First-principles data

BaAgInF₆ (P312) / r²SCAN / unit cell volume 166.4 Å³ / number of atoms in the cell 9
NbSnPtS₆ (P3m1) / LDA / volume of the unit cell 171.0 Å³ / number of formula units Z 1
Sc₂GaAlO₆ (P-6m2) / SevenNet-l3i5 (machine-learned potential) / cell volume 109.7 Å³ / number of formula units Z 1 / volume per atom 10.97 Å³
W4MoCAs4 (P3m1) / r²SCAN / volume of the conventional unit cell 149.3 Å³ / number of formula units Z 1 / volume per atom 14.93 Å³
HfZrS₂Se₂ (P2/m) / PBE+D3(BJ) / cell volume (6 atoms) 138.5 Å³ / volume per atom 23.08 Å³
LiBaLaHf₃O₉ (P3m1) / MACE-MPA-0 (machine-learned potential) / unit-cell volume (Z = 1) 214.3 Å³ / volume per atom 14.29 Å³
In₂SeS (P-6m2) / PET-MAD-S 1.6+D3(BJ) (machine-learned potential) / unit cell volume 222.9 Å³ / number of formula units Z 2 / volume per atom 27.86 Å³
Sc₃O₃(AsO₄) (R3m) / r²SCAN / unit cell volume (hexagonal axes, 33 atoms) 448.5 Å³
Lu4YON4 (I4/m) / GGA-PBE / cell volume V (Z = 2) 272.0 Å³
Cs2ScGaBr6 (Fm-3m) / r2SCAN+rVV10 / unit cell volume (40 atoms) 1393 Å³
HfZrTi₂O₈ (C222) / PET-OMat-S (machine-learned potential) / volume of the conventional unit cell 313.0 Å³ / number of atoms in the cell 24
Ag2SnBr6 (P-31m) / r2SCAN+rVV10 / volume of the unit cell (Z = 1) 248.8 Å³
LiBa₂Cu (P6₃/mmc) / r2SCAN+rVV10 / unit cell volume (Z = 2) 310.3 Å³
MgHfRh2 (Fm-3m) / r²SCAN / cell volume (16 atoms) 253.4 Å³
FeSi-type rhenium monosilicide / r²SCAN / unit cell volume 108.4 Å³ / number of formula units Z 4
HfMn₂S₆ (P-3m1) / r2SCAN+rVV10 / conventional cell volume 176.4 Å³ / number of formula units Z 1